First-principles data

HSE06 + spin-orbit coupling gives CB electrons in Al₃Ca₃SbSi₂O₁₄ (P321) a S at carrier concentration 1e+18 cm⁻³ and T = 900 K of -547 μV K⁻¹, a S at carrier concentration 1e+19 cm⁻³ and T = 900 K of -350 μV K⁻¹ and a S at carrier concentration 1e+20 cm⁻³ and T = 900 K of -166 μV K⁻¹.

r2SCAN meta-GGA gives a Se dopant on an O site (Se(O)) (site 2 of 3) in Li₂CsH₃O₃ (P2₁/m) (1 of 12 replaced) an energy of substitution of 2.7 eV.

HSE06 hybrid DFT predicts that a C dopant on a P site (C(P)) in BaSi₂P₂ (P4₂mc) has a charge-state transition level (-/0) referenced to the VBM of 0.19 eV and a charge-state transition level (-/0) under the CBM of 1.15 eV.

r²SCAN+rVV10 predicts that HfEr₂K₂Se₆ (C2/m) has an atomic volume of 29 Å³/atom.